DFT results

HgCa2F6 (Immm) by DFT (r2SCAN) → unit cell volume 247.0 Å³, number of atoms in the cell 18, volume per atom 13.72 Å³
BiSr4LiTe3 (P4/nmm) by r2SCAN+rVV10 → unit cell volume 622.6 Å³, number of formula units Z 2
HgCdS2 (I-42d) by PET-OMat-S (machine-learned potential) → unit cell volume 424.9 Å³, number of formula units Z 4
Zr8FeCo3 (C222) by DFT (PBE) → unit cell volume 445.2 Å³, number of formula units Z 2
Co3NiSi4 (R3) by GFN1-xTB (tight binding) → unit cell volume (hexagonal axes, Z = 3) 280.4 Å³
ZrSnS3Te (Cm) by rev-vdW-DF2 → unit cell volume 298.6 Å³, number of formula units Z 2
CuAu-ordered AlGaN2 by MACE-MPA-0 (machine-learned potential) → unit cell volume 44.62 Å³, number of formula units Z 1
HgAg2SiS3Se (Cm) by r2SCAN+D3(BJ)-ATM → unit cell volume (Z = 2) 364.4 Å³
In2CaO2 (P21/c) by DFT (r2SCAN) → unit cell volume (80 atoms) 1410 Å³
GaInSb2 (P3m1) by PET-MAD-S 1.6+D3(BJ) (machine-learned potential) → unit cell volume 125.7 Å³, number of formula units Z 1, volume per atom 31.43 Å³
V2OS2 (I4/mmm) by r2SCAN+D4 → unit cell volume 164.9 Å³, number of formula units Z 2
CsNaMn4P4 (P4/mmm) by DFT (r2SCAN) → unit cell volume 204.7 Å³, number of atoms in the cell 10
Sm2BaSe3 (P-3m1) by DFT (PBEsol) → unit cell volume (Z = 1) 173.7 Å³, volume per atom 28.95 Å³
BN (boron nitride) (F-43m) by DFT (PBE) → unit cell volume 47.80 Å³, number of formula units Z 4, volume per atom 5.974 Å³
NbCuOCl4 (C2) by r2SCAN+rVV10 → unit cell volume (Z = 2) 322.6 Å³
Sr3Mg2Ag2P4 (P-3m1) by DFT (r2SCAN) → unit cell volume (11 atoms) 256.8 Å³
half-Heusler RhThSb by hybrid DFT (HSE06) → unit cell volume (Z = 4) 296.6 Å³
Al5Cu4Ag (Cm) by EAM (force field) (remark: doubtful: it relaxed to a cell whose proportions differ from the given one's by over 8%) → unit cell volume 316.0 Å³, number of atoms in the cell 20, volume per atom 15.80 Å³
B1 gallium monoarsenide by DFT (r2SCAN) → unit cell volume (8 atoms) 151.3 Å³
ZnMgO2 (I-42d) by DFT-LDA → unit cell volume 184.7 Å³, number of formula units Z 4
C16 NiZr2 by vdW-DF3-opt2 → unit cell volume (12 atoms) 215.3 Å³
Ag2SiAs2 (I-42d) by DFT (r2SCAN) → unit cell volume 412.0 Å³, number of atoms in the cell 20, volume per atom 20.60 Å³
Sn2LiNaF6 (R3) by DFT (r2SCAN) (remark: doubtful) → unit cell volume (hexagonal axes) 463.9 Å³, number of formula units Z 3, volume per atom 15.46 Å³
LaCu2O4 (C2/c) by DFT (r2SCAN) → unit cell volume 336.6 Å³, number of atoms in the cell 28
SnIn4Sb2Se (I-42m) by DFT (PBEsol) → unit cell volume (16 atoms) 538.3 Å³
OsCe2Si (R3m) by DFT (r2SCAN) → unit cell volume (hexagonal axes) 247.1 Å³, number of formula units Z 3
Bi2PbTe4 (I-4m2) by PBEsol+SOC → unit cell volume (Z = 2) 494.9 Å³
Ag (metallic silver) (Im-3m) by DFT (PBEsol) → unit cell volume (2 atoms) 33.52 Å³
gahnite (zinc aluminate) by r2SCAN+D3(BJ) → unit cell volume (56 atoms) 523.1 Å³
CaP (calcium monophosphide) (P-6m2) by DFT (r2SCAN) → unit cell volume (Z = 2) 97.04 Å³
Ti2Sm2O5S2 (I4/mmm) by revPBE+D3 → unit cell volume (Z = 2) 333.3 Å³
Si5Ge3 (P-43m) by DFT (r2SCAN) → unit cell volume 169.1 Å³, number of formula units Z 1